First-principles data

DFT-r2SCAN gives YWN<sub>3</sub> (space group #12) a unit cell volume of 289.1 Å³ and a number of atoms in the cell of 20. SevenNet-0 (machine-learned potential) predicts that Sc<sub>2</sub>YAlO<sub>6</sub> (space group #187) has a unit cell volume (Z = 1) of 125.5 Å³. MACE-MPA-0+D3(BJ) (machine-learned potential) predicts that In<sub>2</sub>GeSnO<sub>7</sub> (space group #8) has a unit cell volume (22 atoms) of 308.0 Å³ and a volume per atom of 14.00 Å³. vdW-DF-cx predicts that TlInZnSiTe4 (space group I222) has a unit cell volume of 466.3 Å³ and a number of atoms in the cell of 16. r²SCAN+rVV10 predicts that MgZn2O3 (space group Cmc21) has a unit cell volume of 281.0 Å³ and a number of atoms in the cell of 24. PET-OMAD-S (machine-learned potential) gives NiAs-type NiS a unit cell volume (4 atoms) of 50.96 Å³ and a volume per atom of 12.74 Å³. DFT-PBEsol predicts that Mg2TeS (space group Cm) has a unit cell volume of 656.9 Å³, a number of formula units Z of 6 and a volume per atom of 27.37 Å³. DFT-HSE06 gives La4Al2O (space group I4/mmm) a unit cell volume of 403.7 Å³ and a number of formula units Z of 2. DFT-PBEsol predicts that Ni5AuSn2 (space group Amm2) has a unit cell volume (16 atoms) of 215.0 Å³ and a volume per atom of 13.44 Å³. DFT-r2SCAN gives Tl<sub>4</sub>Sr<sub>3</sub>O<sub>5</sub> (space group #12) a unit cell volume of 1003 Å³ and a number of atoms in the cell of 48. r²SCAN+rVV10 gives HfNbC2 (space group P4/mmm) a unit cell volume (Z = 1) of 46.98 Å³. DFT-HSE06 gives CdHfN2 (space group P3m1) a unit cell volume of 54.44 Å³ and a number of formula units Z of 1. DFT-r2SCAN predicts that NiBeSi (space group #62) has a unit cell volume (12 atoms) of 121.3 Å³ and a volume per atom of 10.11 Å³. PET-OMAD-S+D3(BJ) (machine-learned potential) predicts that LiCuGa<sub>2</sub>Se<sub>2</sub>S<sub>2</sub> (space group #5) has a unit cell volume (Z = 2) of 313.8 Å³. PET-MAD-S 1.6 (machine-learned potential) gives K<sub>2</sub>HfPoO<sub>6</sub> (space group #225) a unit cell volume (Z = 4) of 556.2 Å³. DFT-r2SCAN gives Sc<sub>6</sub>AgGa<sub>5</sub> (space group #65) a unit cell volume (Z = 2) of 453.8 Å³.